Calculated properties

With r²SCAN with spin-orbit coupling, we obtain for Tl3NbSe4 (thallium niobium selenide) (I-43m, No. 217) a CBM spin splitting (r2SCAN) of 0.000 meV, a r²SCAN VB-edge uniaxial spin fraction of 100 %, a VB-edge spin splitting Δv from r2SCAN of 13 meV and a Rashba coupling strength αR at the bottom of the conduction band in r2SCAN of 0.00 eV Å.